La2Ag4GaAl3 in P-4m2 by DFT (r2SCAN) → calculated band gap 0.00 eV
Tl4AgNp3O12 in Im-3m by r2SCAN+U → Np 6d electron count per atom (filled states) 1.7, occupied Np 6d band centre relative to E_F -3.87 eV, Np 5f electron count per atom (filled states) 3.6, occupied Np 5f band centre relative to E_F -1.74 eV, O 2p electron count per atom (filled states) 4.5, occupied O 2p band centre relative to E_F -2.42 eV
NiAs-type PtSb in P63/mmc by DFT (r2SCAN) → electric field gradient (EFG) V_zz at antimony nuclei 1.41 ×10²¹ V/m², η_Q(Sb) 0.00, unsigned quadrupole coupling constant (QCC) of Sb 18.5 MHz, Sb NQR frequency ν_NQR (highest line) 5.55 MHz
CsCuTeS3 in P213 by an optimally tuned hybrid with spin-orbit coupling → calculated band gap 3.21 eV; vs experimental value: CsCuTeS3 (cubic): band gap = 2.15 eV
monoclinic Y6CP2 in P21/c by DFT (r2SCAN) → calculated band gap 0.00 eV
Sr2CuNpS5 in Cmc21 by hybrid DFT (HSE06) → calculated minimum direct energy gap 0.79 eV
Rh3BSb in P-1 by DFT (r2SCAN) → interband contribution to ε_2 at 0.5 eV 48, interband contribution to ε_2 at 0.75 eV 50, interband contribution to ε_2 at 1 eV 43, interband contribution to ε_2 at 1.25 eV 31, interband contribution to ε_2 at 1.5 eV 29, interband contribution to ε_2 at 2 eV 21
monoclinic nickel phosphorus triselenide in C2/m by r2SCAN+rVV10 → mean atomic volume 21.5 Å3/atom